Task: estimate the r²SCAN result for Ca3Pd2Ag (P4/mmm).
Answer: bulk modulus 53 GPa

Q: What does r2SCAN+U give for Ni3TiSb2(PO4)6 (R3)?
A: The elastic constant (C15) is 3.7 GPa.

Q: What does r²SCAN give for Ni4Ag (R-3m) (fixed Pd4Ag cell) (remark: doubtful: the run may have ended in a false, metastable or unconverged electronic or spin state)?
A: The lowest optical phonon at the zone centre (negative if imaginary) is -129.1 cm⁻¹.

Task: estimate the GGA-PBEsol result for Mg5NiIn (P4/mmm).
Answer: volume 20 Å³ per atom

Task: estimate the r2SCAN+U result for TiTcO4 (C2/m).
Answer: shear modulus 93 GPa and Young's modulus 245 GPa

Q: What does HSE06 + SOC give for the Al0.8125Ga0.1875P0.6875Sb0.3125/ZnCdS (Zn fraction 0.5625) heterojunction grown on Ge(110)?
A: The hole barrier from the first layer into the second is 1.488 eV, the calculated first layer's gap is 1.448 eV and the calculated second layer's gap is 2.558 eV.

Q: What does r2SCAN+rVV10 give for the Re(0001)/GeSe monolayer contact (remark: the sheet didn't stay whole)?
A: The unrelaxed work of separation is 2.447 J/m², the spacing is 2.351 Å, the work function of the contact is 5.038 eV and the change of vacuum level on adding the sheet is -0.650 eV.

Q: What does r2SCAN+rVV10 with HSE06 band edges give for a vacant hydrogen site (Vac_{H}) in C15H12Br2N2O3 (Cc) (site at 0.25 0.03 0.76, multiplicity 4, Wyckoff letter a) (remark: further charges may be stable)?
A: The transition level above valence band (0/-1) is 1.62 eV and the transition level below conduction band (0/-1) is 1.57 eV.

Task: estimate the r²SCAN result for MnPt6Sb (P4/mmm).
Answer: states at Fermi level with spin-orbit coupling 0.45 per eV per atom

Task: estimate the optPBE-vdW result for Ba2Br5 (Ibam) ((001) plane strained biaxially by -1.5%) (remark: doubtful).
Answer: density of states within about 0.4 eV of the Fermi level 0.265 states/eV per atom

Task: estimate the r²SCAN result for Ca2RuZn6 (P-3m1).
Answer: quadrupole coupling size (Ru) 12.8 MHz, highest NQR line (Ru) 3.83 MHz, field gradient Vzz (Zn) -4.46 ×10²¹ V/m², field gradient's asymmetry (Zn) 0.05, quadrupole coupling size (Zn) 13.2 MHz and highest NQR line (Zn) 3.95 MHz

Task: estimate the HSE result for GeSiO4 (Cmmm) ((001) plane strained biaxially by +1%).
Answer: calculated band gap 5.1 eV

Q: What does r2SCAN with HSE06 band edges give for Mg-site Sm in kotoite-type B2Mg3O6 (Wyckoff 4f, x = 0, y = 0.5, z = 0.19, most favourable chemical potentials for this defect) (remark: further charges may be stable)?
A: The formation energy with Fermi level at valence band top (charge +1) is -2.50 eV, the formation energy with Fermi level at valence band top (charge 0) is 3.39 eV and the formation energy with Fermi level at valence band top (charge -1) is 8.54 eV.

Task: estimate the r²SCAN result for Ti8In2C3N3 (P-3m1).
Answer: width of hyperbolic range 0.00 eV and mean interband ε2 from 800 to 2500 nm 37

Task: estimate the DFT-LDA result for Al2MoC2 (P-6m2).
Answer: calculated band gap 0.0 eV

Q: What does the study of doping limits (r2SCAN, against HSE06's band edges) give for wurtzite gallium nitride?
A: The n-type doping limit below the conduction-band bottom is -1.21 eV and the p-type doping limit above the valence-band top is 0.14 eV.

Q: What does r2SCAN with HSE06 band edges give for nitrogen incorporated on the oxygen sublattice (N_{O}) in HfTiO4 (hafnium titanate) (P2/c) (Wyckoff site 4g, x = 0.25, y = 0.44, z = 0.99, growth conditions minimizing the defect's E_form) (remark: further charges may be stable)?
A: The formation energy with Fermi level in mid gap is 1.89 eV.

Task: estimate the r2SCAN+rVV10 result for V(110) on top of MoO2(010) (remark: this method failed its lab check).
Answer: work of separation 4.56 J/m², work of adhesion (at most twice the metal's surface energy) 4.56 J/m² and contact angle 56 degrees

Q: What does r²SCAN give for Sc3CSe (P21/m)?
A: The mean Bader charge (Sc) is 1.34 e, the mean Bader charge (C) is -2.42 e and the mean Bader charge (Se) is -1.59 e.

Q: What does r2SCAN+rVV10 with HSE06 band edges give for a cadmium interstitial (Cd_{i}) in CdZnTe2 (Cm) (at the chemical potential limit most favorable to the defect)?
A: The formation energy with Fermi level at valence band top (charge +2) is -0.07 eV, the formation energy with Fermi level at valence band top (charge +1) is 0.99 eV, the formation energy with Fermi level at valence band top (charge 0) is 2.28 eV and the formation energy with Fermi level at valence band top (charge -1) is 4.83 eV.

Task: estimate the r²SCAN result for TiRh2Zn (P4/mmm).
Answer: electrons per atom (filled shells, Ti 3d) 2.7, band centre from the Fermi level (filled shells, Ti 3d) -3.06 eV, electrons per atom (filled shells, Rh 4d) 8.5, band centre from the Fermi level (filled shells, Rh 4d) -3.12 eV, electrons per atom (filled shells, Zn 3d) 10 and band centre from the Fermi level (filled shells, Zn 3d) -7.39 eV

Q: What does HSE give for SiO2 (silica) (C2/c)?
A: The calculated band gap is 7.5 eV.
Experimentally, SiO2 (phase not stated) has a band gap of 9.0 eV (300 K).

Task: estimate the r2SCAN+U result for Ca2ScMoO6 (P21/c).
Answer: vibrational free energy (50 K) 63 meV/atom, vibrational free energy (100 K) 62 meV/atom, vibrational free energy (200 K) 54 meV/atom, vibrational free energy (298 K) 38 meV/atom, vibrational free energy (600 K) -48 meV/atom and vibrational free energy (1000 K) -219 meV/atom

Task: estimate the r2SCAN+rVV10 result for Sn3Te4 (R-3m).
Answer: layer strain when freed 0.0 %, layer spacing in the crystal 14.18 Å and shortest contact between layers 3.97 Å